compound  space group  method  result
wurtzite ZnO  P63mc  MACE-MPA-0 (machine-learned potential)  cell volume (4 atoms) 49.66 Å³
ZrRuF8  C2/m  r²SCAN+rVV10  cell volume (40 atoms) 521.2 Å³
ordered LiSn0.5Ge0.5Se2  Cm, monoclinic  DFT (PBEsol)  cell volume 373.4 Å³; number of atoms in the cell 16; volume per atom 23.34 Å³
SnS2  Pa-3  DFT (PBEsol)  cell volume (12 atoms) 250.1 Å³
Cu2Ge2Te3  P1, triclinic  r²SCAN+rVV10  cell volume 723.8 Å³; number of formula units Z 4
La4Rh2Pd5  P2/m, monoclinic  DFT (r2SCAN)  cell volume (11 atoms) 240.9 Å³; volume per atom 21.90 Å³
K2PtS2  Immm  r²SCAN+rVV10  cell volume (Z = 2) 236.2 Å³
Ni8Zn  Immm, orthorhombic  r²SCAN+rVV10  cell volume 191.3 Å³; number of atoms in the cell 18; volume per atom 10.63 Å³
HfTe2  P6_3mc, hexagonal  rVV10  cell volume (6 atoms) 191.2 Å³
Y3SiC  Pm-3m, cubic  TM  cell volume 108.4 Å³; number of atoms in the cell 5
KNiRuO4  P21/m  r²SCAN+U  cell volume (Z = 2) 195.2 Å³
B2 RhGa  -  MACE-MPA-0 (a learned potential that was trained on PBE), at its own relaxed structure and not DFT's  cell volume (Z = 1) 27.94 Å³
Cu2In4BiSbTe4  C222, orthorhombic  r²SCAN0  cell volume 767.2 Å³; number of formula units Z 2
La2NiAl4Ge2  I4/mmm  DFT (r2SCAN)  cell volume (18 atoms) 363.0 Å³; volume per atom 20.16 Å³
MgZrAuZn  F-43m, cubic  MS2  cell volume (Z = 4) 285.5 Å³
KTaAs2  I-42d, tetragonal  HSEsol  cell volume 528.1 Å³; number of formula units Z 4
In2S2Se  P-3m1, trigonal  rev-vdW-DF2  cell volume 137.3 Å³; number of atoms in the cell 5
MgMnV4O6  P3m1, trigonal  r²SCAN+U  cell volume (Z = 1) 121.7 Å³
GeTeSe  P3m1  r²SCAN+rVV10  cell volume (3 atoms) 76.59 Å³
AuTlBr4  C2/m  rVV10  cell volume (12 atoms) 396.2 Å³
Sn2Sb2Te3S2  Cm, monoclinic  PET-MAD-S 1.6 (machine-learned potential)  cell volume (18 atoms) 574.5 Å³
Ag3(AsF6)F6  P-1, triclinic  DFT (r2SCAN)  cell volume 225.6 Å³; number of formula units Z 1
NbMo2Al  Fm-3m, cubic  DFT (r2SCAN)  cell volume (16 atoms) 254.4 Å³
In2SbSe5  Cmmm  r²SCAN+rVV10  cell volume 396.6 Å³; number of formula units Z 2